1. bismuthinite (Bi$_{2}$S$_{3}$): r²SCAN, corrected for spin-orbit coupling formation energy from the elements -0.30 eV atom⁻¹ [experiment: formation enthalpy -143.1 kJ/mol, or -0.2966 eV/atom (bismuthinite)]
2. FeYbON in Pca2$_{1}$: DFT (r2SCAN) formation energy from the elements -1.58 eV atom⁻¹
3. Y4LuP5 in I4/m: hybrid DFT (HSE06) (remark: doubtful: it includes the strain energy of another functional's geometry) formation energy from the elements -1.83 eV atom⁻¹
4. PtK$_{2}$C$_{2}$ in P$\bar{3}$m1: DFT (r2SCAN) formation energy from the elements -0.18 eV atom⁻¹
5. Tl-2212 (Cu$_{2}$CaBa$_{2}$Tl$_{2}$O$_{8}$): revPBE+D3 formation energy from the elements -1.50 eV atom⁻¹
6. C$_{10}$H$_{14}$Cl$_{4}$CoN$_{4}$ in C2/c: r²SCAN+rVV10 formation energy from the elements -0.31 eV atom⁻¹
7. Nb2Ni3Pt3 in R32: DFT (r2SCAN) formation energy from the elements -0.47 eV atom⁻¹
8. Mg2Zn2Se3Te in Cm: DFT (PBEsol) formation energy from the elements -0.85 eV atom⁻¹